At the DFT (PBEsol) level, orthorhombic Mg3YTe4 (space group Cmmm, #65) shows a volume of the unit cell of 428.1 Å³ and a number of formula units Z of 2. At the DFT (r2SCAN) level, tetragonal HfVSn (space group I4/mmm, #139) shows a unit cell volume of 229.9 Å³, a number of atoms in the cell of 12 and a volume per atom of 19.16 Å³. According to DFT (r2SCAN), Al5GaP5As (space group Pmm2) has a volume of the conventional unit cell of 250.6 Å³ and a number of formula units Z of 1. According to DFT (PBEsol), B19 MoRh (space group Pmma, #51) has a volume of the unit cell of 56.99 Å³, a number of formula units Z of 2 and a volume per atom of 14.25 Å³. At the r²SCAN+rVV10 level, tetragonal Ag2ZnSiTe4 (space group I-4, #82) shows a cell volume V (16 atoms) of 469.4 Å³. According to DFT (r2SCAN), Ba2As2O7 (space group P-1) has a cell volume of 732.2 Å³, a number of formula units Z of 4 and a volume per atom of 16.64 Å³. According to r²SCAN+D3(BJ), monoclinic Hf4TiSSe9 (space group Cm, #8) has a volume of the unit cell of 730.8 Å³, a number of formula units Z of 2 and a volume per atom of 24.36 Å³. At the rev-vdW-DF2 level, monoclinic Pd2S3Cl (space group C2/m, #12) shows a unit-cell volume of 473.8 Å³ and a number of atoms in the cell of 24. According to optB88-vdW, orthorhombic Ti6NbV2Zn3 (space group Cmmm, #65) has a volume of the unit cell (24 atoms) of 377.3 Å³ and a volume per atom of 15.72 Å³. At the PET-OMAD-S (machine-learned potential) level, orthorhombic ordered Al0.5In0.5Sc (space group Cmcm, #63) (remark: doubtful: it relaxed to a cell whose proportions differ from the given one's by over 8%) shows a unit-cell volume (16 atoms) of 323.6 Å³. According to HSEsol, vacancy-ordered double perovskite Rb2PdBr6 has a unit cell volume (36 atoms) of 1112 Å³ and a volume per atom of 30.88 Å³. At the r²SCAN+rVV10+SOC level, monoclinic Sn2S3 (space group C2/m, #12) shows a unit cell volume (Z = 2) of 230.8 Å³ and a volume per atom of 23.08 Å³. At the DFT-LDA level, monoclinic TaSbO5 (space group Pm, #6) shows a unit-cell volume of 94.74 Å³ and a number of formula units Z of 1. According to DFT-LDA, NaMgF3 (space group Pnma) has a volume of the conventional unit cell (Z = 4) of 211.8 Å³. According to r²SCAN+rVV10, trigonal Mg2Zn4Se3Te3 (space group P3m1, #156) has a conventional cell volume of 319.4 Å³, a number of atoms in the cell of 12 and a volume per atom of 26.62 Å³. According to DFT (r2SCAN), beta-SiC has a unit cell volume (Z = 4) of 82.61 Å³. According to DFT (r2SCAN), orthorhombic W2TiVO8 (space group Cmm2, #35) has a unit cell volume (24 atoms) of 256.0 Å³. According to DFT (r2SCAN), ScHS (space group P-6m2) has a volume of the unit cell of 37.38 Å³ and a number of formula units Z of 1. At the MACE-MPA-0 (machine-learned potential) level, tetragonal Mg6CdZnO8 (space group P4/mmm, #123) shows a unit cell volume of 165.8 Å³ and a number of formula units Z of 1. At the PET-OMAD-S (machine-learned potential) level, K2I3Br (space group C2/m) shows a unit cell volume (12 atoms) of 590.4 Å³ and a volume per atom of 49.20 Å³. According to DFT (PBEsol), monoclinic Ba3SrSi2 (space group P21/m, #11) has a cell volume of 423.2 Å³ and a number of formula units Z of 2. According to DFT (PBEsol), LaZn2GaGe (space group Imm2) has a cell volume (10 atoms) of 190.5 Å³. At the DFT (PBEsol) level, cubic PtCuAgSb (space group F-43m, #216) shows a cell volume V (Z = 4) of 265.0 Å³ and a volume per atom of 16.56 Å³. According to r²SCAN+U, orthorhombic Ni19O21 (space group Immm, #71) has a unit cell volume (80 atoms) of 752.8 Å³ and a volume per atom of 9.410 Å³.